DFT results

| crystal | space group | case | functional | remark | result | observed |
|---|---|---|---|---|---|---|
| amorphous 45.7HfO$_{2}$-40ZrO$_{2}$-14.3Ta$_{2}$O$_{5}$ (mol%) | - | - | r²SCAN+rVV10 | a learned potential made the glass | density 7.733 g/cm³; Young's modulus 132.800 GPa; mean coordination of the cations 6.333; mean bond length 2.088 Å; formation energy -3.513 eV/atom | - |
| CoSnZr | Pnma | - | r²SCAN | - | mean Bader basin volume (Zr) 15.0 Å³; mean Bader basin volume (Co) 16.9 Å³; mean Bader basin volume (Sn) 21.6 Å³ | - |
| Li2PbCdO4 | I-42m | - | r²SCAN shifted to the HSE06 gap | - | refractive index at 589 nm (across c) 2.52; refractive index at 589 nm (along c) 2.61 | - |
| CoFe$_{14}$V | Cmmm | - | r²SCAN | - | plasma frequency 4.75 eV; rms Fermi velocity 4.24 ×10⁵ m/s; resistivity times mean free path 11.1 ×10⁻¹⁶ Ω m²; lowest plasma frequency 4.65 eV; highest plasma frequency 4.89 eV; resistivity times mean free path along best axis 10.2 ×10⁻¹⁶ Ω m² | - |
| SbZr$_{3}$ | I$\bar{4}$ | - | r²SCAN | - | plasma frequency 1.29 eV; rms Fermi velocity 1.55 ×10⁵ m/s; resistivity times mean free path 50.0 ×10⁻¹⁶ Ω m²; lowest plasma frequency 1.18 eV; highest plasma frequency 1.48 eV; resistivity times mean free path along best axis 40.5 ×10⁻¹⁶ Ω m² | - |
| Cl$_{5}$FOsRb$_{2}$ | I4mm | - | r²SCAN+rVV10 | - | sizes of spin moments (with spin-orbit coupling, Os) 0.88 μB | - |
| CdZnSSe | P-4m2 | - | PBEsol | - | lowest optical phonon at the zone centre (negative if imaginary) 45.19 cm⁻¹ | - |
| Cu4Te5Se | Pmmn | - | r²SCAN | - | plasma frequency 3.12 eV; rms Fermi velocity 3.84 ×10⁵ m/s; resistivity times mean free path 20.8 ×10⁻¹⁶ Ω m²; lowest plasma frequency 2.47 eV; highest plasma frequency 3.80 eV; resistivity times mean free path along best axis 14.9 ×10⁻¹⁶ Ω m² | - |
| Co$_{5}$GaIr$_{2}$ | Amm2 | - | r²SCAN | - | volume 12.2 Å³ per atom | - |
| Ga$_{3}$Pt$_{2}$(01$\bar{1}$1) surface | P$\bar{3}$m1 | outermost layer Ga, subsurface Pt | r²SCAN | - | tensile surface stress averaged over directions 1.3 N/m | - |
| B$_{2}$FeO$_{6}$Sr$_{2}$ | C2/m | - | r²SCAN+U | - | largest spin moment within a sphere 3.48 μB | - |
| CoGa$_{5}$Sm(0 0 1) surface | P4/mmm | outermost layer 2 Ga, subsurface Co | r²SCAN | - | work function 4.20 eV | - |
| wurtzite CdSe | - | - | QSGW with the vertex | - | band gap by QSGW with the vertex 2.06 eV; least direct gap by QSGW with the vertex 2.06 eV | band gap 1.7 eV (300 K), band gap 1.8 eV (hexagonal) |
| BGa3Al4N8 | P3m1 | - | PET-MAD-S 1.6 (machine-learned potential) | - | lowest optical phonon at the zone centre (negative if imaginary) 70.97 cm⁻¹ | - |
| Pb2SnGeTe4 | Cm | temperature: 600, bands: hse06, carriers: electrons, doping: 19 | r²SCAN's bands fitted to HSE06's (with spin-orbit coupling) | - | band gap of the bands used, in HSE06 with spin-orbit coupling 0.41 eV | - |
| CuCrZrS4 | P2/m | - | r²SCAN | - | electron density of states mass 1.0 m_e; effective density of conduction states at 300 K 2.7e+19 per cm³; distance to the next conduction band of its spin 0.09 eV; hole mass 0.31 m_e; hole density of states mass 0.48 m_e; effective density of valence states at 300 K 8.3e+18 per cm³ | - |
| CaS$_{3}$Sn | R$\bar{3}$ | - | r²SCAN | - | shear modulus 25.7 GPa; Young's modulus 67.8 GPa; Poisson ratio 0.32; density 3.53 g/cm³; hydrostatic bulk modulus 62.4 GPa; universal anisotropy index 0.57 | - |
| Ba$_{3}$CF$_{7}$O$_{3}$Sc | Cmcm | Cl incorporated on the O sublattice, Wyckoff position 8g (0.1, 0.59, 0.25), chemical potential limit giving the lowest defect formation energy | r²SCAN with HSE06 band edges | further charges may be stable | formation energy with Fermi level in mid gap 2.78 eV | - |
| AlGa$_{2}$Ta | I4/mmm | - | r²SCAN | - | formation energy -0.23 eV per atom | - |
| AgIn2SbTe2 | Cmc21 | In vacancy | r²SCAN+rVV10 with HSE06 band edges | further charges may be stable | zero phonon line (hole capture at charge -2) 0.26 eV; relaxation energy (hole capture at charge -2) 0.08 eV; emission peak if radiative (hole capture at charge -2) 0.18 eV; emission width at 300 K (hole capture at charge -2) 0.15 eV | - |
| Ca$_{2}$CoGe$_{4}$Ir$_{3}$ | P$\bar{4}$m2 | - | r²SCAN | - | shear modulus 39.2 GPa; Young's modulus 107 GPa; Poisson ratio 0.36; density 9.50 g/cm³; hydrostatic bulk modulus 130 GPa; universal anisotropy index 0.27 | - |
| HfO$_{6}$PtSr$_{2}$ | Fm$\bar{3}$m | pressure: 10 GPa | HSE06+BSE | - | reflectance at 589 nm 14.99 %; refractive index at 589 nm 2.264 | - |
| At$_{3}$Rh | C2/m | - | HSE06 | - | theoretical band gap 1.25 eV | - |
| Hf2Ir5Si3 | Cmc21 | - | r²SCAN | - | plasma frequency 2.11 eV; rms Fermi velocity 2.89 ×10⁵ m/s; resistivity times mean free path 33.9 ×10⁻¹⁶ Ω m²; lowest plasma frequency 1.32 eV; highest plasma frequency 2.49 eV; resistivity times mean free path along best axis 23.6 ×10⁻¹⁶ Ω m² | - |
| TiCr2 on GaAs(001) | - | - | r²SCAN with HSE06 band edges | this method failed its lab check | electron barrier 0.60 eV; hole barrier 0.63 eV | - |
| Ba$_{2}$O$_{24}$Ti$_{11}$ | P1 | - | r²SCAN | - | mean electron effective mass 7.80 electron masses | - |
| SnSb32O47 | P1 | - | r²SCANh | - | net magnetic moment 0.00 μB per atom | - |
| Mn3NiPt12 | P4/mmm | - | r²SCAN | - | site moments (Ni) 0.97 μB | - |
| Na$_{2}$PtS$_{2}$ | Cmc2$_{1}$ | n-type carriers | HSE06 with spin–orbit coupling | - | Seebeck coefficient at 900 K (doping 1e+18 per cm³) -725 μV/K; Seebeck coefficient at 900 K (doping 1e+19 per cm³) -526 μV/K; Seebeck coefficient at 900 K (doping 1e+20 per cm³) -330 μV/K; Seebeck coefficient at 900 K (doping 1e+21 per cm³) -151 μV/K | - |
| Ir$_{2}$SiZn | P4/mmm | - | r²SCAN | - | electrons per atom (filled shells, Ir 5d) 8.2; band centre from the Fermi level (filled shells, Ir 5d) -3.62 eV; electrons per atom (filled shells, Zn 3d) 10; band centre from the Fermi level (filled shells, Zn 3d) -7.50 eV; electrons per atom (filled shells, Si 3p) 2.8; band centre from the Fermi level (filled shells, Si 3p) -6.15 eV | - |
| Pd(111)–Hf-terminated SrHfO$_{3}$(010) interface | - | - | r²SCAN+rVV10 | this method failed a lab check: a work of adhesion's change between two substrates | work of separation 1.50 J/m²; work of adhesion (at most twice the metal's surface energy) 1.50 J/m²; contact angle 102 degrees | - |
| SiO$_{2}$(001) [I$\bar{4}$2d]/LuN(100) [Fm$\bar{3}$m] heterojunction | - | - | r²SCAN+rVV10 with HSE06 band edges | - | valence offset (film less substrate) -3.49 eV; conduction offset (film less substrate) 3.28 eV | - |